According to r2SCAN+rVV10 with HSE06 band edges, F on Se's site in CdZn4Te4Se (Imm2) (in the growth that favours it most) has a formation energy (E_F = E_g/2) of 1.42 eV.
According to r2SCAN+rVV10 and r2SCAN, In2Ag2Te3S (No. 5) has a dimensionless Fröhlich coupling strength for electrons of 0.197, an electron-polaron binding energy E_b of 4.2 meV, an effective mass of the electron polaron of 0.081 m_e, a Fröhlich coupling constant α for holes of 0.403, a hole polaron binding energy of 8.7 meV and a ⟨ħω_LO⟩ of 22 meV.
According to DFT (PBEsol), Cu3PtTa2 (No. 166) has a lowest Γ-point phonon frequency excluding acoustic modes (imaginary reported as negative) of 73.11 cm-1.
At the r2SCAN meta-GGA level, AuSrBaN (No. 63) shows a ΔH_f of -0.75 eV/atom.